DFT results

| Compound | Space group | System | Theory | Remark | Result |
|---|---|---|---|---|---|
| SrS2 | I4/mcm | Cl(S) center, in the growth that favours it most | r²SCAN with HSE06 band edges | further charges may be stable | defect formation energy of the +1 charge state for EF at the valence band edge 1.06 eV; defect formation energy of the 0 charge state for EF at the valence band edge 1.42 eV; defect formation energy of the -1 charge state for EF at the valence band edge 2.36 eV |
| CoSb2-type RhP2 | - | S(P) center, site 4e at 0.34 0.62 0.13, in the growth that favours it most | r²SCAN with HSE06 band edges | further charges may be stable | defect formation energy of the +1 charge state for EF at the valence band edge 0.12 eV; defect formation energy of the 0 charge state for EF at the valence band edge 0.91 eV |
| CuBO2 | I-42d | V(O) center, in the growth that favours it most | r²SCAN with HSE06 band edges | further charges may be stable | defect formation energy of the 0 charge state for EF at the valence band edge 2.70 eV |
| ordered Mg0.75Zn0.25S | P-43m | Zn(S) center, in the growth that favours it most | r²SCAN with HSE06 band edges | further charges may be stable | defect formation energy of the +3 charge state for EF at the valence band edge -1.82 eV; defect formation energy of the +2 charge state for EF at the valence band edge -1.20 eV; defect formation energy of the +1 charge state for EF at the valence band edge 1.19 eV; defect formation energy of the 0 charge state for EF at the valence band edge 3.93 eV; defect formation energy of the -1 charge state for EF at the valence band edge 7.70 eV; defect formation energy of the -2 charge state for EF at the valence band edge 12.25 eV |
| K2AgSbS4 | Pnn2 | S(i) center, in the growth that favours it most | r²SCAN+rVV10 with HSE06 band edges | further charges may be stable | defect formation energy of the +1 charge state for EF at the valence band edge 0.65 eV; defect formation energy of the 0 charge state for EF at the valence band edge 0.99 eV |
| Rb2Hg3S4 | Ibam | S(i) center, in the growth that favours it most | r²SCAN+rVV10 with HSE06 band edges | - | defect formation energy of the +2 charge state for EF at the valence band edge -0.76 eV; defect formation energy of the +1 charge state for EF at the valence band edge 0.22 eV; defect formation energy of the 0 charge state for EF at the valence band edge 0.84 eV; defect formation energy of the -2 charge state for EF at the valence band edge 5.84 eV |
| Ca3SeS2 | P-3m1 | N(S) center, in the growth that favours it most | r²SCAN with HSE06 band edges | - | defect formation energy of the +2 charge state for EF at the valence band edge 1.02 eV; defect formation energy of the 0 charge state for EF at the valence band edge 1.87 eV; defect formation energy of the -1 charge state for EF at the valence band edge 2.91 eV |
| orpiment (As2S3) | - | H(i) center, in the growth that favours it most | r²SCAN+rVV10 with HSE06 band edges | - | defect formation energy of the +1 charge state for EF at the valence band edge -0.07 eV; defect formation energy of the 0 charge state for EF at the valence band edge 1.99 eV; defect formation energy of the -1 charge state for EF at the valence band edge 3.30 eV |
| Sr2NdTaO6 | P21/c | Mg on Nd's site, in the growth that favours it most | r²SCAN with HSE06 band edges | - | defect formation energy of the +1 charge state for EF at the valence band edge 1.55 eV; defect formation energy of the 0 charge state for EF at the valence band edge 2.02 eV; defect formation energy of the -1 charge state for EF at the valence band edge 3.15 eV |
| zinc-blende ZnS | F-43m | In(Zn) center, in the growth that favours it most | r²SCAN with HSE06 band edges | further charges may be stable | defect formation energy of the +1 charge state for EF at the valence band edge -1.50 eV; defect formation energy of the -1 charge state for EF at the valence band edge 4.85 eV |
| Ag2CO3 | P21/m | Na on Ag's site, in equilibrium with the phases into which the crystal would decompose | r²SCAN with HSE06 band edges | - | defect formation energy of the 0 charge state for EF at the valence band edge 0.34 eV |
| La3CuGeS7 | P63 | S vacancy, site 6c at 0.11 0.59 0.73, in the growth that favours it most | r²SCAN with HSE06 band edges | further charges may be stable | defect formation energy of the +2 charge state for EF at the valence band edge -0.70 eV; defect formation energy of the +1 charge state for EF at the valence band edge 0.33 eV; defect formation energy of the 0 charge state for EF at the valence band edge 0.88 eV |